tritin tetraoxide [P2$_1$/c]
functional: HSE
net moment m per formula unit: 0.00 μ_B

LaReC [P4$_2$/mmc]
functional: GGA-PBE
total magnetic moment: 0.00 μB per formula unit

BaNiCo$_3$O$_8$ [R$\bar{3}$m]
functional: r2SCAN+U
total spin moment: 1.00 μB per formula unit

bismuth scandium oxide [R$\bar{3}$]
functional: r²SCAN
magnetic moment: 0.00 μB per formula unit

B2S3 [Cc]
functional: r²SCAN
magnetic moment per formula unit: 0.00 μB

MnPt$_7$Ge$_2$ [I4/mmm]
functional: r²SCAN
net moment m per formula unit: 0.00 μ_B

calcium niobium oxynitride [Pmc2$_1$]
functional: r²SCAN
total spin moment per formula unit: 0.00 μB

In2P3N7 [P-421m]
functional: r²SCAN
total magnetic moment per formula unit: 0.00 μB

CaRhPd6 [P63/mmc]
functional: r²SCAN
net moment per formula unit: 2.21 μB

PdNiF6 [R-3]
functional: PBE0
magnetic moment per formula unit: 2.0 μB

CsCl-type TiCu
functional: revPBE
total spin moment: 0.87 μB per formula unit

Sn3Mn3Se2Te4 [P3m1]
functional: r²SCAN
remark: another spin order may be lower
total spin moment: 14.28 μB/formula unit

Ni2AlAsO6 [Cmcm]
functional: PBE+U
net moment m per formula unit: 0.00 μ_B

Cr$_2$FeIr$_3$ [Cmmm]
functional: r²SCAN
total spin moment: 0.00 μB per formula unit

TiGaCl6 [R3]
functional: rVV10
remark: another spin order may be lower
net moment per formula unit: 1.00 μB

Sc2Mn4Fe3C3 [C2/c]
functional: r²SCAN
magnetic moment: 0.00 μB/formula unit